Within r2SCAN with HSE06 band edges, a Ca antisite on the Ti site in calcium titanium oxide Ca2Ti3O8 (C2/m) (Wyckoff position 4h (0, 0.27, 0.5), at the chemical potential limit most favourable to the defect) (remark: further charges may be stable) is found to have a formation energy with Fermi level in mid gap of 2.34 eV. A Zn substitutional on Mg in alpha-Mg3As2 (at the defect's most favorable μ limit) was studied in r2SCAN with HSE06 band edges, where its formation energy with Fermi level in mid gap equals 0.21 eV. A missing Ga atom in gallium aluminum arsenide GaAl2As3 (Cc) (at the defect's most favorable μ limit) was studied in r2SCAN with HSE06 band edges, where its formation energy with Fermi level in mid gap equals 2.61 eV. Within r2SCAN with HSE06 band edges, a Na substitutional on Ca in CaH2P2O7 (C2/c) (at the defect's most favorable μ limit) (remark: further charges may be stable) is found to have a formation energy with Fermi level in mid gap of -0.49 eV.